Calculated properties

When Se8Sn3Ta (P2/m) is calculated with rev-vdW-DF2, the unit-cell volume is 307.7 Å³ and the number of atoms in the cell is 12.
When NiSi3Sr (I4mm) is calculated with MACE-MPA-0 (machine-learned potential), the volume of the conventional unit cell (Z = 2) is 174.5 Å³.
When CNTi2 (R-3m) is calculated with GGA-PBE, the volume of the conventional unit cell (hexagonal axes, 12 atoms) is 118.5 Å³.
When B4FeTi (P6/mmm) is calculated with r²SCAN, the unit-cell volume is 47.94 Å³, the number of atoms in the cell is 6 and the volume per atom is 7.990 Å³.
We ran r2SCAN-L on ordered Ga0.75Al0.25Sb (Amm2) and found that its cell volume V is 463.9 Å³ and its number of atoms in the cell is 16.
We ran GGA-PBEsol on LaSrTe2 (R-3m) and found that its cell volume (hexagonal axes, Z = 3) is 407.0 Å³.
When Br2Sn (C2/m) is calculated with rVV10, the unit cell volume (18 atoms) is 577.1 Å³.
We ran r²SCAN on Sr2OClF (C2/m) and found that its conventional cell volume (20 atoms) is 444.8 Å³ and its volume per atom is 22.24 Å³.